First-principles data

r2SCAN+rVV10 run on K₃AsSe₃ in P2₁3, #198 finished: calculated minimum direct band gap = 2.41 eV
r2SCAN meta-GGA run on Cu₄PbP₁₀ in R3m, #160 finished: bandgap pressure coefficient α_P = -34.9 meV/GPa, calculated volume deformation potential of the band gap a_V = 2.74 eV, calculated change in the smallest direct energy gap per unit volumetric strain = 1.65 eV, inverse volume compressibility = 78.3 GPa
DFT-LDA run on HfSnS₄ in C2/m, #12 finished: average DOS within approximately ±0.2 eV of the Fermi level = 0.102 states/eV per atom
DFT (PBEsol) run on Ag₃AlIn₂Te₆ in C2, #5 finished: Voigt–Reuss–Hill shear modulus = 14.60 GPa, polycrystalline Young's modulus (Hill) = 39.62 GPa, Poisson's ratio ν_H in the Hill approximation = 0.357, longitudinal acoustic velocity (polycrystalline average) = 3.356 km s⁻¹, S-wave velocity of the polycrystalline material = 1.581 km s⁻¹, elastic Debye temperature θ_D = 167.1 K
r2SCAN meta-GGA run on Sc₃FeGa₅ in Amm2, #38 finished: N(E_F) = 0.42 per eV per atom
r2SCAN meta-GGA run on γ2-CoZn₁₃ finished: plasma frequency = 5.02 eV, Fermi velocity v_F (rms) = 8.56 ×10⁵ m/s, ρ_0λ product = 18.2 ×10⁻¹⁶ Ω m², ħω_p,min = 4.90 eV, maximum plasma frequency = 5.12 eV, ρλ product along the best axis = 17.0 ×10⁻¹⁶ Ω m²
PET-OMat-S (machine-learned potential) run on BaSr₃Pd in I4mm, #107 finished: softest optical mode frequency at q = 0 (negative if unstable) = 43.95 cm^-1
r2SCAN meta-GGA run on reidite (ZrSiO4) in I41/a finished: formation energy = -3.35 eV per atom [observed: ZrSiO4 (tetragonal, I41/amd): formation enthalpy = -486.4 kcal/mol, or -3.515 eV/atom (298 K)]
r2SCAN + SOC run on FePdPt₂ in P4/mmm, #123 finished: magnetocrystalline anisotropy constant = 11.2 MJ/m³, magnetic anisotropy ΔE = 4.0 meV per magnetic atom, magnetocrystalline anisotropy field μ₀H_A = 34 T, magnetic hardness parameter = 4.52, theoretical limit of the magnetic energy product (BH)_max = 136 kJ/m³, spin contribution to the magnetization = 0.83 T
r2SCAN + SOC run on Bi₂MgS₄ in C2/m, #12, hole carriers finished: thermopower S with 1e+18 carriers/cm³ at 900 K = 722 uV/K, thermopower S with 1e+19 carriers/cm³ at 900 K = 529 uV/K, thermopower S with 1e+20 carriers/cm³ at 900 K = 333 uV/K, thermopower S with 1e+21 carriers/cm³ at 900 K = 153 uV/K
r2SCAN meta-GGA run on Nd₂Co₃Al₉ in Cmcm, #63 finished: mean imaginary part of the interband dielectric function from 800 to 2500 nm = 19
r2SCAN meta-GGA run on Ce₃Ir₂B₂N₃ in I4/mmm, #139, 193Ir nuclear gamma resonance (NGR) spectrum finished: isomer shift at Ir nuclei with respect to a metallic Ir absorber = 0.82 mm/s
r2SCAN meta-GGA run on CoAl₃ in P6₃/mmc, #194 finished: shear modulus μ = 80.3 GPa, Young's modulus (Y) = 202 GPa, Poisson's coefficient ν = 0.26, volumetric mass density = 4.22 g cm⁻³, inverse volume compressibility = 140 GPa, Ranganathan–Ostoja-Starzewski anisotropy index = 0.46
r2SCAN+rVV10 run on WSn₃S₅Se₃ in Pm, #6 finished: atomic volume = 23.6 Å³ per atom
r2SCAN+rVV10 run on non-crystalline Sb₃₁Te₆₉ (remark: a learned potential made the glass) finished: specific mass = 5.86 g cm⁻³
MACE-MPA-0 (machine-learned potential) run on Sr₂FeZnO₆ in Fm3̄m, #225, at 6 GPa finished: atomic volume = 11.5 Å³ per atom
r2SCAN meta-GGA run on Sr5Ta4O15 in P-3c1 finished: B/G = 1.89, longitudinal sound velocity = 5.68 km s⁻¹, transverse speed of sound = 3.16 km s⁻¹, Debye velocity = 3.52 km s⁻¹, Debye temperature = 442 K, minimum phonon thermal conductivity = 1.2 W/m-K
Stillinger-Weber (force field) run on Cd2HgZnSe4 in Pm finished: bulk modulus B_0 = 57 GPa
r2SCAN+rVV10 run on amorphous Al59Li34Si7 oxide (remark: a learned potential made the glass; this method failed its lab check; its conductivities tend to be low) finished: κ_AF at 600 K = 1.63 W/m-K
r2SCAN+rVV10 run on C27H33N3O5 in P1 finished: hole effective mass at 10° from the b axis = 15 m₀
r2SCAN+rVV10 run on CmSb3S6 in P21/m finished: energy above hull (E_hull) = 3 meV atom⁻¹, cohesive energy E_c = 3.91 eV per atom, volumetric mass density = 5.40 g cm⁻³, net magnetisation = 0.00 μB per formula unit, spin-orbit-corrected formation energy per atom = -0.795 eV per atom
r2SCAN+U run on Mn7SiO12 in I41/acd finished: shear modulus μ = 66.4 GPa, Young's modulus (Y) = 178 GPa, Poisson's coefficient ν = 0.34, volumetric mass density = 4.77 g cm⁻³, inverse volume compressibility = 183 GPa, Ranganathan–Ostoja-Starzewski anisotropy index = 0.29 [observed: density = 4.77 g/cm³ (braunite, single crystal, measured density)]
r2SCAN meta-GGA run on Zn₃Ga₂Al in P6₃/mmc, #194 finished: partial DOS of Zn 3d states at E_F per eV and Zn atom = 0.013, partial DOS of Ga 4s states at E_F per eV and Ga atom = 0.10, partial DOS of Ga 4p states at E_F per eV and Ga atom = 0.31, partial DOS of Al 3p states at E_F per eV and Al atom = 0.26
r2SCAN+rVV10 run on PtSi(011) [Pnma] covered by Sr₂Nb₅O₉(001) [P4/mmm] finished: ideal work of separation = 1.44 J/m2, shortest nearest-neighbor distance across the interface = 1.68 Å, Φ(Sr₂Nb₅O₉) − Φ(PtSi) = -3.19 eV